Computed values

Y3Mg2Au3In [Amm2], (010) surface, ending in Mg over YAuIn by r²SCAN => work function φ 3.5 eV
YRu3Si2 [P6/mmm], (0001) surface, ending in 3 Ru over YSi2 by r²SCAN => work function φ 4.7 eV
BaSr2Pd [Cmcm], (001) surface, 5.2 Å film by r2SCAN+SOC => work function φ 2.4 eV
scandium bismuth sulfide (Sc4BiS2) [Cmcm], (130) surface, outermost layer Bi, subsurface Sc by r²SCAN => work function φ 3.3 eV
hafnium silicide (Hf2Si) [Fddd], (010) surface by r²SCAN => work function φ 3.6 eV
Y6RhTe2 [Pnma], (001) surface, ending in Te over Y and Y by r2SCAN+rVV10 => work function φ 3.3 eV
Zr8Bi [I4/mmm], (001) surface, 4.2 Å film by r²SCAN => work function φ 3.5 eV
Sc5Si2Te (110) surface [I4/mcm], outermost layer 2 Sc, subsurface Si by r²SCAN => work function φ 3.0 eV
Pt-Cd compound Pt5Cd [P4/mmm], (001) surface by r²SCAN => work function φ 3.4 eV
Sr-La-Ga compound SrLaGa4 [P6/mmm], (10-12) surface, outermost layer Ga, subsurface Ga and SrLa by r²SCAN => work function φ 3.6 eV
ZrSnSe4 [Imm2], sheet, 2 layers by DFT-LDA (remark: doubtful) => work function φ 5.5 eV
Zn12As7Te2 (511) surface [C2/m] by GGA-PBEsol => work function φ 5.2 eV